Calculated properties

1. RbTbSe2 [R-3m]: r2SCAN+rVV10 K0 42 GPa
2. tetragonal Hf2TiNi4Sb4 [I-42m]: r2SCAN Sb 5s electron count per atom (filled states) 1.5, mean energy of the filled antimony 5s states measured from the valence band edge -9.93 eV, Sb 5p electron count per atom (filled states) 3.7, mean energy of the filled antimony 5p states measured from the valence band edge -3.31 eV
3. monoclinic MgAsS3 [C2/m]: HSE06 calculated minimum direct band gap 3.21 eV, calculated band gap with SOC 3.17 eV
4. monoclinic Ba2Pd6GaSi [C2/m]: r2SCAN partial DOS of Ba 5d states at EF per eV and Ba atom 0.23, partial DOS of Pd 4d states at EF per eV and Pd atom 0.19, partial DOS of Ga 4s states at EF per eV and Ga atom 0.030, partial DOS of Ga 4p states at EF per eV and Ga atom 0.45, partial DOS of Si 3p states at EF per eV and Si atom 0.72
5. tetragonal LaCuZnGa2 [I-4m2]: PBEsol density of states within about 0.2 eV of the Fermi energy 0.400 states/eV per atom, shear modulus (VRH average) 46.46 GPa, Hill-averaged Young's modulus 118.9 GPa, second-order elastic constant C11 164.6 GPa, second-order elastic constant C12 40.25 GPa, second-order elastic constant C13 67.18 GPa
6. orthorhombic Sr2CuF6 [Cmce], temp. 300 K: r2SCAN κL 2.5 W/mK, isotopically pure lattice thermal conductivity 2.5 W/mK, κ_lat (grain size 100 nm) 2.0 W/mK, thermal diffusivity α (lattice only) 1.0 mm²/s, constant-volume volumetric heat capacity ρc_v 2.46 MJ/(m³ K), anharmonic phonon line width in % of frequency (heat-capacity-weighted average) 5.0
7. tetragonal ordered Ta0.5Nb0.5S2 [I4_1md]: MS1 (remark: doubtful: it includes the strain energy of another functional's geometry) ΔH_mix relative to NbS2 (P42/mnm) and TaS2 (P42/mnm) -3.329 meV atom⁻¹
8. SrCa2SiO [P4/mmm]: r2SCAN shortest Ca–O bond length 2.38 Å, shortest Sr–O bond length 2.47 Å, shortest Sr–Si bond length 3.36 Å
9. trigonal AuCuGa [P3m1]: HSEsol density of states within about 0.2 eV of the Fermi energy 0.230 states/eV per atom, mean magnitude of the group velocity on the Fermi surface 11.08 10⁵ m/s
10. CaAu2GaGe [P4/nmm], (100) surface, 8.6 Å film: r2SCAN work function Φ 3.92 eV
11. tetragonal ordered MgTe0.5Se0.5 [P4/nmm], superlattice with 2/2 periodicity: PET-OMAD-S+D3(BJ) (machine-learned potential) shear modulus (VRH average) 37.83 GPa, Hill-averaged Young's modulus 93.32 GPa, Poisson's ratio from the Hill-averaged bulk and shear moduli 0.233, polycrystalline longitudinal sound velocity 4.761 km/s, polycrystalline shear wave velocity 2.808 km/s, Debye temperature derived from elastic moduli 330.2 K
12. MnZnGa2 [P4/mmm]: r2SCAN reflection dip wavelength λ_dip 400 nm, minimum reflectance of the dip 61 %